PBEsol gives a Ge-for-Sn substitution (Ge_{Sn}) in IrSn₂ intermetallic (Fm3̄m) (12.5% Ge) a density of states N(E) averaged over approximately EF ± 0.4 eV of 0.439 states/eV per atom.

r2SCAN with spin–orbit coupling gives Ag₃SbO₄ (P4₁22) (remark: The undoped crystal's own electrons and holes change the coefficient by 10 μV/K or more up to 10¹⁹ per cm³ at 300 K, up to 10²⁰ at 600 K and up to 10²¹ at 900 K, and the second set's often at heavier doping and lower temperature too. Those values, of which some even have their sign reversed, hang on the gap, and on giving electrons and holes the same relaxation time. r2SCAN usually makes a gap too narrow. HSE06 gives these bands a gap of 1.04 eV) a Seebeck coefficient S (undoped, DOS scattering, 300 K) of -403 uV/K, a Seebeck coefficient S (undoped, DOS scattering, 600 K) of -216 uV/K and a Seebeck coefficient S (undoped, DOS scattering, 900 K) of -162 uV/K.

r2SCAN with spin–orbit coupling gives mercuric telluride (P3₂21) (remark: The undoped crystal's own electrons and holes change the coefficient by 10 μV/K or more up to 10¹⁸ per cm³ at 600 K and up to 10¹⁹ at 900 K, and the second set's often at heavier doping and lower temperature too. Those values, of which some even have their sign reversed, hang on the gap, and on giving electrons and holes the same relaxation time. r2SCAN usually makes a gap too narrow. HSE06 gives these bands a gap of 0.89 eV) an undoped electrical conductivity over relaxation time along the a axis at 600 K of 0.011 ×10¹⁸ per Ω m s, an undoped electrical conductivity over relaxation time along the a axis at 900 K of 0.18 ×10¹⁸ per Ω m s, an intrinsic c-axis conductivity per unit relaxation time (σc/τ) at T = 600 K of 0.019 ×10¹⁸ per Ω m s and an intrinsic c-axis conductivity per unit relaxation time (σc/τ) at T = 900 K of 0.31 ×10¹⁸ per Ω m s.

DD-RSH-CAM predicts that a substitutional Sb dopant (Sb_{Te}) in tellurium (R3̄) has a transition level ε(0/-) measured from the VBM of 0.00 eV and a transition level ε(0/-) measured down from the CBM of 0.70 eV.

r²SCAN gives Sc₂TeS (R3m) a stiffness coefficient c11 of 147 GPa, a stiffness coefficient c12 of 44.5 GPa, a stiffness coefficient c13 of 56.0 GPa, a stiffness coefficient c33 of 169 GPa, a stiffness coefficient c44 of 62.4 GPa and a stiffness coefficient c14 of -9.1 GPa.

HISS predicts that a Li-for-Ag substitution (Li_{Ag}) in LaYAgZn intermetallic (F4̄3m) (1 in 8) has a density of states N(E) averaged over approximately EF ± 0.4 eV of 0.691 states/eV per atom.

HSE06+BSE gives CsNa2LaCl6 (R3) (remark: doubtful) a binding energy of the first direct exciton of 2.055 eV, a spectral position of the lowest-energy bright exciton of 4.525 eV and a real part of the complex refractive index at 589 nm with excitonic effects of 1.764.

r²SCAN predicts that the calcium platinum gold silicide Ca₂Pt₄AuSi₃ (P4̄m2) has a number of electrons in occupied 5d states per Pt atom of 9.1, a Pt 5d-band center vs. EF (occupied states) of -4.02 eV, a number of electrons in occupied 5d states per Au atom of 9.7, an Au 5d-band center vs. EF (occupied states) of -4.82 eV, a number of electrons in occupied 3p states per Si atom of 3.0 and a Si 3p-band center vs. EF (occupied states) of -4.15 eV.

HSE06 predicts that a S-for-F substitution (S_{F}) in lithium hexafluoroantimonate(V) (R3̄) (remark: further charges may be stable) has a transition level ε(0/-) measured from the VBM of 5.90 eV and a transition level ε(0/-) measured down from the CBM of 1.86 eV.

r2SCAN+rVV10 with HSE06 band edges predicts that an In-for-Sn substitution (In_{Sn}) in hafnium tin sulfide HfSnS₃ (Pnma) (in the growth that favours it most) has a defect formation energy with EF halfway between the VBM and CBM of 0.80 eV.

r²SCAN gives BaIrZnGa₂ intermetallic (P4/mmm) a Fermi-level density of states of 0.61 per eV per atom.

r²SCAN predicts that ScIn₃ on top of Ga₂AsSb (110) has an interface energy E_int of -0.02 J/m².

r²SCAN predicts that KRbNa₂ZrS₃Se (Cm) (remark: doubtful: the cell and its end members may not have kept one structure) has a formation energy referenced to the P1 phases of Rb₂Na₂ZrS₃Se and K₂Na₂ZrS₃Se of -1.298 meV/atom.

r²SCAN gives the (010) facet of plutonium osmium boride PuOsB₄ (Cmmm) (outermost layer Pu, subsurface 2 B) a surface energy σ of 2.6 J/m².

r²SCAN predicts that BiPO4 (Pmn21) has a number of electrons in occupied 2p states per O atom of 5.0 and an O 2p-band center vs. VBM (occupied states) of -3.21 eV.

r2SCAN+U gives CaFeV(P₂O₇)₂ (P1) a mean atoms-in-molecules (AIM) charge on Ca of 1.68 e, a mean atoms-in-molecules (AIM) charge on Fe of 1.57 e, a mean atoms-in-molecules (AIM) charge on V of 2.34 e, a mean atoms-in-molecules (AIM) charge on P of 3.88 e and a mean atoms-in-molecules (AIM) charge on O of -1.51 e.

r²SCAN predicts that Ti₃CrIr₂ intermetallic (P4/mmm) has a formation enthalpy of -0.7 eV per atom.

HSE06 predicts that an Al-for-Si substitution adjacent to a Zr-for-Si substitution (Al_{Si}–Zr_{Si}) in quartz (silicon dioxide) (P3₂21) has a binding energy Eb (Fermi energy at mid-gap, positive means attraction) of -0.14 eV, a binding energy Eb (Fermi energy at the conduction band edge, positive means attraction) of -0.42 eV and a binding energy Eb (neutral defects, positive means attraction) of 0.16 eV.

r²SCAN gives HfZrNi intermetallic (Fmmm) a ⟨V_Bader⟩(Hf) of 18.3 Å^3, a ⟨V_Bader⟩(Zr) of 17.8 Å^3 and a ⟨V_Bader⟩(Ni) of 17.9 Å^3.

r2SCAN+rVV10 predicts that NiAu2In (P4/mmm) (on the lattice of PdAu2In) has a calculated bandgap energy of 0.0 eV.

HSE06 predicts that a Li-for-Mg substitution adjacent to the Mg vacancy (Li_{Mg}–V_{Mg}) in magnesia (remark: the host may rearrange around Li_Mg–v_Mg(+1)) has a transition level ε(+/0) measured from the VBM of 0.27 eV and a transition level ε(+/0) measured down from the CBM of 6.27 eV.

r2SCAN+rVV10 predicts that the lithium barium mercury antimonide Li₃Ba₂HgSb₄ (P4̄m2) has a formation enthalpy of -0.9 eV per atom.

r2SCAN+rVV10 gives P41212 Ti5Si4(001) on Fm-3m Cu(100), fit 3 a work of separation of 3.34 J/m², a shortest interatomic distance across the interface of 2.25 Å and a work function of Ti₅Si₄ minus that of Cu of -1.08 eV.

HSE06 gives Ru on Ge's site in amorphous GeO2 (mean over sites) (remark: this method failed its lab check; a learned potential made the glass) an effective electron–electron correlation energy U (charge state +1) of 1.48 eV, an effective electron–electron correlation energy U (charge state 0) of 1.66 eV and an effective electron–electron correlation energy U (charge state -1) of 1.70 eV.